Calculated properties

MoP2O8 in P2_12_12, no. 18 by r2SCAN+rVV10 shifted to the HSE06 gap => photon energy at which the direct absorption coefficient reaches 1 μm⁻¹ 5.27 eV, calculated offset of the absorption onset above the band gap 0.06 eV, photon energy at which the direct absorption coefficient reaches 10 μm⁻¹ 5.78 eV, coefficient of direct absorption for 589 nm light 0.00 per μm, theoretical maximum power conversion efficiency of a 0.5 μm thick solar cell from direct absorption 0.0 %
Hf3O3N2 in Cm, no. 8 by r2SCAN shifted to the HSE06 gap => photon energy at which the direct absorption coefficient reaches 1 μm⁻¹ 4.80 eV, calculated offset of the absorption onset above the band gap 0.25 eV, photon energy at which the direct absorption coefficient reaches 10 μm⁻¹ 4.89 eV, coefficient of direct absorption for 589 nm light 0.00 per μm, theoretical maximum power conversion efficiency of a 0.5 μm thick solar cell from direct absorption 0.0 %
LiGaOS in Pmc2_1, no. 26 by r2SCAN shifted to the HSE06 gap => photon energy at which the direct absorption coefficient reaches 1 μm⁻¹ 4.66 eV, calculated offset of the absorption onset above the band gap 0.30 eV, photon energy at which the direct absorption coefficient reaches 10 μm⁻¹ 5.21 eV, coefficient of direct absorption for 589 nm light 0.00 per μm, theoretical maximum power conversion efficiency of a 0.5 μm thick solar cell from direct absorption 0.0 %
C15H13N5O in P-1, no. 2 by r2SCAN+rVV10 shifted to the HSE06 gap => photon energy at which the direct absorption coefficient reaches 1 μm⁻¹ 4.90 eV, calculated offset of the absorption onset above the band gap 0.04 eV, photon energy at which the direct absorption coefficient reaches 10 μm⁻¹ 4.97 eV, coefficient of direct absorption for 589 nm light 0.00 per μm, theoretical maximum power conversion efficiency of a 0.5 μm thick solar cell from direct absorption 0.0 %
KLaSiS4 in P2_1, no. 4 by r2SCAN+rVV10 shifted to the HSE06 gap => photon energy at which the direct absorption coefficient reaches 1 μm⁻¹ 3.77 eV, calculated offset of the absorption onset above the band gap 0.15 eV, photon energy at which the direct absorption coefficient reaches 10 μm⁻¹ 4.40 eV, coefficient of direct absorption for 589 nm light 0.00 per μm, theoretical maximum power conversion efficiency of a 0.5 μm thick solar cell from direct absorption 0.3 %
Ba3Sc2WO9 in P-3m1, no. 164 by r2SCAN shifted to the HSE06 gap => photon energy at which the direct absorption coefficient reaches 1 μm⁻¹ 4.12 eV, calculated offset of the absorption onset above the band gap 0.25 eV, photon energy at which the direct absorption coefficient reaches 10 μm⁻¹ 4.71 eV, coefficient of direct absorption for 589 nm light 0.00 per μm, theoretical maximum power conversion efficiency of a 0.5 μm thick solar cell from direct absorption 0.0 %
Na5CoO2S in P4/mmm by r2SCAN shifted to the HSE06 gap => photon energy at which the direct absorption coefficient reaches 1 μm⁻¹ 2.78 eV, calculated offset of the absorption onset above the band gap 0.01 eV, photon energy at which the direct absorption coefficient reaches 10 μm⁻¹ 3.27 eV, coefficient of direct absorption for 589 nm light 0.00 per μm, theoretical maximum power conversion efficiency of a 0.5 μm thick solar cell from direct absorption 7.2 %
Tl2MnBr3Cl in Immm by r2SCAN+U+rVV10 shifted to the HSE06 gap => photon energy at which the direct absorption coefficient reaches 1 μm⁻¹ 4.35 eV, calculated offset of the absorption onset above the band gap 0.25 eV, photon energy at which the direct absorption coefficient reaches 10 μm⁻¹ 4.75 eV, coefficient of direct absorption for 589 nm light 0.00 per μm, theoretical maximum power conversion efficiency of a 0.5 μm thick solar cell from direct absorption 0.0 %
KTlMnBr4 in P21/m by r2SCAN+U+rVV10 shifted to the HSE06 gap => photon energy at which the direct absorption coefficient reaches 1 μm⁻¹ 4.73 eV, calculated offset of the absorption onset above the band gap 0.08 eV, photon energy at which the direct absorption coefficient reaches 10 μm⁻¹ 4.87 eV, coefficient of direct absorption for 589 nm light 0.00 per μm, theoretical maximum power conversion efficiency of a 0.5 μm thick solar cell from direct absorption 0.0 %
SrUNbO6 in P-31c, no. 163 by r2SCAN+U shifted to the HSE06 gap => photon energy at which the direct absorption coefficient reaches 1 μm⁻¹ 4.91 eV, calculated offset of the absorption onset above the band gap 1.54 eV, photon energy at which the direct absorption coefficient reaches 10 μm⁻¹ 5.27 eV, coefficient of direct absorption for 589 nm light 0.00 per μm, theoretical maximum power conversion efficiency of a 0.5 μm thick solar cell from direct absorption 0.2 %
C2H2CdClN3 in C2/c, no. 15 by r2SCAN+rVV10 shifted to the HSE06 gap => photon energy at which the direct absorption coefficient reaches 1 μm⁻¹ 5.65 eV, calculated offset of the absorption onset above the band gap 0.62 eV, photon energy at which the direct absorption coefficient reaches 10 μm⁻¹ 5.84 eV, coefficient of direct absorption for 589 nm light 0.00 per μm, theoretical maximum power conversion efficiency of a 0.5 μm thick solar cell from direct absorption 0.0 %
Sc2W3O12 in Pbcn by r2SCAN shifted to the HSE06 gap => photon energy at which the direct absorption coefficient reaches 1 μm⁻¹ 5.89 eV, calculated offset of the absorption onset above the band gap 0.12 eV, photon energy at which the direct absorption coefficient reaches 10 μm⁻¹ 6.11 eV, coefficient of direct absorption for 589 nm light 0.00 per μm, theoretical maximum power conversion efficiency of a 0.5 μm thick solar cell from direct absorption 0.0 %
moganite-type aluminum phosphate in P2/c, no. 13 by r2SCAN shifted to the HSE06 gap => photon energy at which the direct absorption coefficient reaches 1 μm⁻¹ 9.07 eV, calculated offset of the absorption onset above the band gap 1.36 eV, photon energy at which the direct absorption coefficient reaches 10 μm⁻¹ 9.59 eV, coefficient of direct absorption for 589 nm light 0.00 per μm, theoretical maximum power conversion efficiency of a 0.5 μm thick solar cell from direct absorption 0.0 %
La3O3(PO4) in C2/m, no. 12 by r2SCAN shifted to the HSE06 gap => photon energy at which the direct absorption coefficient reaches 1 μm⁻¹ 5.87 eV, calculated offset of the absorption onset above the band gap 0.30 eV, photon energy at which the direct absorption coefficient reaches 10 μm⁻¹ 6.77 eV, coefficient of direct absorption for 589 nm light 0.00 per μm, theoretical maximum power conversion efficiency of a 0.5 μm thick solar cell from direct absorption 0.0 %
Li4ZnTeO6 in C2, no. 5 by r2SCAN shifted to the HSE06 gap => photon energy at which the direct absorption coefficient reaches 1 μm⁻¹ 5.69 eV, calculated offset of the absorption onset above the band gap 0.91 eV, photon energy at which the direct absorption coefficient reaches 10 μm⁻¹ 6.01 eV, coefficient of direct absorption for 589 nm light 0.00 per μm, theoretical maximum power conversion efficiency of a 0.5 μm thick solar cell from direct absorption 0.0 %
C14H11N3S in C2, no. 5 by r2SCAN+rVV10 shifted to the HSE06 gap => photon energy at which the direct absorption coefficient reaches 1 μm⁻¹ 3.47 eV, calculated offset of the absorption onset above the band gap 0.12 eV, photon energy at which the direct absorption coefficient reaches 10 μm⁻¹ 3.81 eV, coefficient of direct absorption for 589 nm light 0.00 per μm, theoretical maximum power conversion efficiency of a 0.5 μm thick solar cell from direct absorption 1.3 %
K2IF7 in C2/c, no. 15 by r2SCAN shifted to the HSE06 gap => photon energy at which the direct absorption coefficient reaches 1 μm⁻¹ 5.03 eV, calculated offset of the absorption onset above the band gap 0.06 eV, photon energy at which the direct absorption coefficient reaches 10 μm⁻¹ 5.06 eV, coefficient of direct absorption for 589 nm light 0.00 per μm, theoretical maximum power conversion efficiency of a 0.5 μm thick solar cell from direct absorption 0.0 %
C13H9ClCu2N4 in P-1, no. 2 by r2SCAN+rVV10 shifted to the HSE06 gap => photon energy at which the direct absorption coefficient reaches 1 μm⁻¹ 2.82 eV, calculated offset of the absorption onset above the band gap 0.06 eV, photon energy at which the direct absorption coefficient reaches 10 μm⁻¹ 3.34 eV, coefficient of direct absorption for 589 nm light 0.00 per μm, theoretical maximum power conversion efficiency of a 0.5 μm thick solar cell from direct absorption 6.6 %
La3CoGa2O9 in P-3m1 by r2SCAN+U shifted to the HSE06 gap => photon energy at which the direct absorption coefficient reaches 1 μm⁻¹ 4.37 eV, calculated offset of the absorption onset above the band gap 0.27 eV, photon energy at which the direct absorption coefficient reaches 10 μm⁻¹ 4.96 eV, coefficient of direct absorption for 589 nm light 0.00 per μm, theoretical maximum power conversion efficiency of a 0.5 μm thick solar cell from direct absorption 0.0 %
Na2MgCl4 in Pbam, no. 55 by r2SCAN shifted to the HSE06 gap => photon energy at which the direct absorption coefficient reaches 1 μm⁻¹ 6.48 eV, calculated offset of the absorption onset above the band gap 0.08 eV, photon energy at which the direct absorption coefficient reaches 10 μm⁻¹ 7.28 eV, coefficient of direct absorption for 589 nm light 0.00 per μm, theoretical maximum power conversion efficiency of a 0.5 μm thick solar cell from direct absorption 0.0 %
FrLiCdS2 in I-4m2, no. 119 by r2SCAN+rVV10 shifted to the HSE06 gap => photon energy at which the direct absorption coefficient reaches 1 μm⁻¹ 3.09 eV, calculated offset of the absorption onset above the band gap 0.09 eV, photon energy at which the direct absorption coefficient reaches 10 μm⁻¹ 4.11 eV, coefficient of direct absorption for 589 nm light 0.00 per μm, theoretical maximum power conversion efficiency of a 0.5 μm thick solar cell from direct absorption 3.8 %
Ca2CoSbO6 in P2_1/m, no. 11 by r2SCAN+U shifted to the HSE06 gap => photon energy at which the direct absorption coefficient reaches 1 μm⁻¹ 3.10 eV, calculated offset of the absorption onset above the band gap 0.00 eV, photon energy at which the direct absorption coefficient reaches 10 μm⁻¹ 3.12 eV, coefficient of direct absorption for 589 nm light 0.00 per μm, theoretical maximum power conversion efficiency of a 0.5 μm thick solar cell from direct absorption 3.5 %
BaCaVO(PO4)2 in P2_1/c, no. 14 by r2SCAN+U shifted to the HSE06 gap => photon energy at which the direct absorption coefficient reaches 1 μm⁻¹ 4.14 eV, calculated offset of the absorption onset above the band gap 0.15 eV, photon energy at which the direct absorption coefficient reaches 10 μm⁻¹ 6.24 eV, coefficient of direct absorption for 589 nm light 0.00 per μm, theoretical maximum power conversion efficiency of a 0.5 μm thick solar cell from direct absorption 0.0 %
Cs2Li2GeS4 in P-1 by r2SCAN+rVV10 shifted to the HSE06 gap => photon energy at which the direct absorption coefficient reaches 1 μm⁻¹ 3.86 eV, calculated offset of the absorption onset above the band gap 0.19 eV, photon energy at which the direct absorption coefficient reaches 10 μm⁻¹ 4.31 eV, coefficient of direct absorption for 589 nm light 0.00 per μm, theoretical maximum power conversion efficiency of a 0.5 μm thick solar cell from direct absorption 0.3 %
RaGa2Sb2O7 in R32, no. 155 by r2SCAN shifted to the HSE06 gap => photon energy at which the direct absorption coefficient reaches 1 μm⁻¹ 4.70 eV, calculated offset of the absorption onset above the band gap 0.26 eV, photon energy at which the direct absorption coefficient reaches 10 μm⁻¹ 4.71 eV, coefficient of direct absorption for 589 nm light 0.00 per μm, theoretical maximum power conversion efficiency of a 0.5 μm thick solar cell from direct absorption 0.0 %
Sr2GaPaO6 in P2_1/c, no. 14 by r2SCAN shifted to the HSE06 gap => photon energy at which the direct absorption coefficient reaches 1 μm⁻¹ 5.99 eV, calculated offset of the absorption onset above the band gap 0.79 eV, photon energy at which the direct absorption coefficient reaches 10 μm⁻¹ 6.20 eV, coefficient of direct absorption for 589 nm light 0.00 per μm, theoretical maximum power conversion efficiency of a 0.5 μm thick solar cell from direct absorption 0.0 %
Li2BaPaF8 in I-4, no. 82 by r2SCAN shifted to the HSE06 gap => photon energy at which the direct absorption coefficient reaches 1 μm⁻¹ 4.02 eV, calculated offset of the absorption onset above the band gap 0.66 eV, photon energy at which the direct absorption coefficient reaches 10 μm⁻¹ 6.10 eV, coefficient of direct absorption for 589 nm light 0.00 per μm, theoretical maximum power conversion efficiency of a 0.5 μm thick solar cell from direct absorption 0.2 %
LiBiMnBr6 in P-31c, no. 163 by r2SCAN+U+rVV10 shifted to the HSE06 gap => photon energy at which the direct absorption coefficient reaches 1 μm⁻¹ 4.21 eV, calculated offset of the absorption onset above the band gap 0.12 eV, photon energy at which the direct absorption coefficient reaches 10 μm⁻¹ 4.39 eV, coefficient of direct absorption for 589 nm light 0.00 per μm, theoretical maximum power conversion efficiency of a 0.5 μm thick solar cell from direct absorption 0.0 %
Dy2O2(SO4) in C2/c by r2SCAN shifted to the HSE06 gap (remark: 4f levels left out) => photon energy at which the direct absorption coefficient reaches 1 μm⁻¹ 7.20 eV, calculated offset of the absorption onset above the band gap 0.11 eV, photon energy at which the direct absorption coefficient reaches 10 μm⁻¹ 7.46 eV, coefficient of direct absorption for 589 nm light 0.00 per μm, theoretical maximum power conversion efficiency of a 0.5 μm thick solar cell from direct absorption 0.0 %
NiAl2TeO6 in C2/c by r2SCAN+U shifted to the HSE06 gap => photon energy at which the direct absorption coefficient reaches 1 μm⁻¹ 3.98 eV, calculated offset of the absorption onset above the band gap 0.08 eV, photon energy at which the direct absorption coefficient reaches 10 μm⁻¹ 5.05 eV, coefficient of direct absorption for 589 nm light 0.00 per μm, theoretical maximum power conversion efficiency of a 0.5 μm thick solar cell from direct absorption 0.0 %
C13H15N3O8 in P-1 by r2SCAN+rVV10 shifted to the HSE06 gap => photon energy at which the direct absorption coefficient reaches 1 μm⁻¹ 4.33 eV, calculated offset of the absorption onset above the band gap 0.09 eV, photon energy at which the direct absorption coefficient reaches 10 μm⁻¹ 4.93 eV, coefficient of direct absorption for 589 nm light 0.00 per μm, theoretical maximum power conversion efficiency of a 0.5 μm thick solar cell from direct absorption 0.0 %
TlScSnCl6 in P312, no. 149 by r2SCAN+rVV10 shifted to the HSE06 gap => photon energy at which the direct absorption coefficient reaches 1 μm⁻¹ 4.15 eV, calculated offset of the absorption onset above the band gap 0.14 eV, photon energy at which the direct absorption coefficient reaches 10 μm⁻¹ 4.15 eV, coefficient of direct absorption for 589 nm light 0.00 per μm, theoretical maximum power conversion efficiency of a 0.5 μm thick solar cell from direct absorption 0.0 %